Computed values

formula  space group  system  functional  result
Zn4SSe2Te  Cmmm  -  SevenNet-l3i5 (machine-learned potential)  lowest optical phonon at the zone centre (negative if imaginary) -81.02 cm⁻¹
Zr3TiO8  I-42m  Cr on Ti's site  r²SCAN, against HSE06's band edges  defect's donor level, below the conduction-band bottom 3.10 eV; defect's acceptor level, above the valence-band top 2.96 eV; defect's deepest level, from the nearer band edge 2.17 eV
RaMn2O(PO4)2  C2  -  r²SCAN+U  net moment 0.6 μB/atom
Y2ZrRhPt2Zn3  Amm2  -  r2SCAN  resistivity times mean free path along worst axis 27.6 ×10⁻¹⁶ Ω m²